DFT results

Within SevenNet-0 (machine-learned potential), TiAg₄Se₂S₂ [P-42₁m, no. 113] is found to have a cell volume V of 441.9 Å³, a number of atoms in the cell of 18 and a volume per atom of 24.55 Å³.
Within PBE+D3(BJ), In4TeSeS2 [Cm] is found to have a cell volume V of 472.8 Å³ and a number of atoms in the cell of 16.
Within GGA-PBE, YAuAl [Pnma] is found to have a unit cell volume of 252.4 Å³ and a number of formula units Z of 4.
Within rVV10, WTe2O8 [P-3m1] is found to have a conventional cell volume of 148.7 Å³ and a number of atoms in the cell of 11.
Within r2SCAN+rVV10, wolframite-type MoMnO₄ is found to have a unit-cell volume (Z = 2) of 132.4 Å³ and a volume per atom of 11.03 Å³.
Li2CdGeS4 [I-4] was studied in vdW-DF3-opt2, where its cell volume (16 atoms) equals 339.8 Å³.
Within HSE06 hybrid DFT, Ti₂Ba₂Si₃O₁₂ [P2₁3, no. 198] is found to have a volume of the unit cell (Z = 4) of 997.1 Å³.
PtCoReV [P2/m, no. 10] was studied in GGA-PBEsol (remark: doubtful: it relaxed to a cell whose proportions differ from the given one's by over 8%), where its unit cell volume (4 atoms) equals 51.70 Å³.
Within PET-OMat-S (machine-learned potential), SnMnSc [Pnma, no. 62] is found to have a unit cell volume (Z = 4) of 242.0 Å³ and a volume per atom of 20.17 Å³.
MoMg₃N₄ [Pmn2₁, no. 31] was studied in r2SCAN+rVV10, where its unit-cell volume equals 203.2 Å³ and its number of formula units Z equals 2.
Within HSE06 hybrid DFT, TaSi4N7 [F-43m] is found to have a conventional cell volume (48 atoms) of 541.0 Å³ and a volume per atom of 11.27 Å³.
Within MACE-MPA-0+D3(BJ) (machine-learned potential), Ga₃InB₄O₁₂ [R32, no. 155] is found to have a cell volume (hexagonal axes) of 576.4 Å³, a number of formula units Z of 3 and a volume per atom of 9.607 Å³.
Within r2SCAN+rVV10, Cu2CdSiS4 [Pmn21] is found to have a unit cell volume (Z = 2) of 302.1 Å³.
Within r2SCAN meta-GGA, hexagonal NiSb is found to have a cell volume (Z = 2) of 68.47 Å³.
LuTeH [P-6m2, no. 187] was studied in r2SCAN meta-GGA, where its volume of the conventional unit cell (Z = 1) equals 55.00 Å³.
LaHfC [Pmmn] was studied in GGA-PBEsol, where its volume of the conventional unit cell equals 125.1 Å³, its number of formula units Z equals 2 and its volume per atom equals 20.85 Å³.